First-principles data

We ran GFN1-xTB (tight binding) on TlGa3AlP5 in R3m and found that its unit cell volume (hexagonal axes, Z = 3) is 715.9 Å³. We ran PBEsol on Ga2AlAsSb2 in I-4m2 and found that its unit cell volume is 255.9 Å³ and its number of formula units Z is 2. We ran PBEsol on Mg2CdS2Te in P3m1 and found that its unit cell volume (Z = 1) is 124.1 Å³. We ran PET-OMat-S (machine-learned potential) on CsKNa2SeTe in P4mm and found that its unit cell volume (6 atoms) is 214.4 Å³ and its volume per atom is 35.73 Å³. We ran PET-MAD-S 1.6+D3(BJ) (machine-learned potential) on ZrS3 in P21/m and found that its unit cell volume (8 atoms) is 166.7 Å³ and its volume per atom is 20.84 Å³. When Ru4Pt5Pb in Cmmm is calculated with PBE, the unit cell volume is 314.4 Å³ and the number of atoms in the cell is 20. When Pb2SnTiS6 in Amm2 is calculated with PET-MAD-S 1.6 (machine-learned potential), the unit cell volume is 562.1 Å³ and the number of formula units Z is 2. We ran PET-OMAD-S (machine-learned potential) on NaLiTeO4 in I-4 and found that its unit cell volume (14 atoms) is 233.9 Å³. When AsSb5 in Cm is calculated with rev-vdW-DF2, the unit cell volume (12 atoms) is 371.0 Å³. When Sc3IrPt2Sn3 in P-62m is calculated with r2SCAN, the unit cell volume (Z = 1) is 173.5 Å³. We ran LAK on GaAl2P2N in Imm2 and found that its unit cell volume is 205.5 Å³, its number of atoms in the cell is 12 and its volume per atom is 17.12 Å³. We ran EAM (force field) on Au5Ag in Cmmm and found that its unit cell volume is 202.5 Å³ and its number of atoms in the cell is 12. We ran vdW-DF-cx on CrSBr in Pmmn and found that its unit cell volume is 128.5 Å³ and its number of atoms in the cell is 6. When CaMgP2Te6 in R3 is calculated with HSE06+D3, the unit cell volume (hexagonal axes, 30 atoms) is 957.2 Å³. When baddeleyite-type HfO2 is calculated with r2SCAN, the unit cell volume is 138.4 Å³ and the number of formula units Z is 4. We ran r2SCAN on La7MgInAl7O24 in P1 and found that its unit cell volume (40 atoms) is 449.6 Å³.